Calculations on Mg2CoZn2Hg (C2/m) with PET-OMat-S (machine-learned potential) yield a ΔE<sub>f</sub> of -0.06 eV/atom.
Calculations on Pb2VF8 (C2/m) with r2SCAN+U yield a 6s orbital population per Pb atom (occupied states) of 1.9, a DOS-weighted average of E − E<sub>VBM</sub> over occupied Pb 6s states of -4.97 eV, a 6p orbital population per Pb atom (occupied states) of 0.6, a DOS-weighted average of E − E<sub>VBM</sub> over occupied Pb 6p states of -4.14 eV, a 3d orbital population per V atom (occupied states) of 2.7 and a DOS-weighted average of E − E<sub>VBM</sub> over occupied V 3d states of -3.98 eV.
With DFT-r2SCAN, we obtain for ScFeIn2 (Cmcm) an atomic volume of 20.0 A^3/atom.
With DFT-r2SCAN, we obtain for LiCu2Al4 (R-3m) a ΔE<sub>f</sub> of -0.25 eV/atom.